Simulation summary

* SiIn (P63mc): PBE unit cell volume (Z = 2) 110.3 Å³
* TlSe-type InGaSe2 (I4/mcm): PBEsol unit cell volume 392.7 Å³, number of formula units Z 4
* RbAlSi (P-6m2): optB88-vdW unit cell volume 91.74 Å³, number of formula units Z 1, volume per atom 30.58 Å³
* LuAu2 (I4/mmm): PBE unit cell volume 121.9 Å³, number of atoms in the cell 6
* YCl3 (R-3c): r2SCAN unit cell volume (hexagonal axes) 682.6 Å³, number of formula units Z 6, volume per atom 28.44 Å³
* Cs2K4SbP (R-3m): r²SCAN+rVV10 unit cell volume (hexagonal axes) 859.7 Å³, number of formula units Z 3
* Ca2Cu3Ga (R-3m): PBEsol unit cell volume (hexagonal axes, Z = 3) 311.3 Å³
* Ag2In2Te3S (C2): PBEsol unit cell volume (16 atoms) 486.5 Å³
* Cu2Ti2O5 (Cm): r2SCAN unit cell volume (Z = 4) 451.8 Å³
* RuPt (I41/amd): PBEsol unit cell volume 113.0 Å³, number of atoms in the cell 8, volume per atom 14.12 Å³
* Rb2CrU3O12 (R-3m): r²SCAN+U unit cell volume (hexagonal axes) 932.6 Å³, number of formula units Z 3, volume per atom 17.27 Å³
* CaHfO3 (R3c): PBEsol0 unit cell volume (hexagonal axes, Z = 6) 382.0 Å³
* In4SbAs3 (P21/m): r²SCAN+rVV10 unit cell volume 470.4 Å³, number of formula units Z 2
* Mg2Al2S5 (P-3m1): r²SCAN+rVV10 unit cell volume 178.7 Å³, number of formula units Z 1
* half-Heusler TaIrGe: PBEsol unit cell volume 211.9 Å³, number of formula units Z 4
* NaLiS (F-43m): r2SCAN unit cell volume (Z = 4) 233.2 Å³, volume per atom 19.43 Å³
* Ga3AlP3As (Amm2): PET-OMAD-S+D3(BJ) (machine-learned potential) unit cell volume (16 atoms) 323.6 Å³
* NbWSe3S (Cm): PBE+D3(BJ) unit cell volume (Z = 4) 471.7 Å³, volume per atom 19.65 Å³
* alpha-MnMoO4: SCAN unit cell volume (Z = 8) 672.5 Å³, volume per atom 14.01 Å³
* Cr23OsO72 (Pm): r²SCAN+rVV10 unit cell volume 1319 Å³, number of atoms in the cell 96, volume per atom 13.74 Å³
* monoclinic Ga2S3 (Cc): LDA unit cell volume (Z = 4) 413.2 Å³
* GdGa2 (P6/mmm): r2SCAN unit cell volume (Z = 1) 63.81 Å³, volume per atom 21.27 Å³
* NbMo8 (I4/mmm): HSEsol unit cell volume 276.4 Å³, number of formula units Z 2
* HfPd2Co (P4/mmm): PBEsol unit cell volume (Z = 1) 57.65 Å³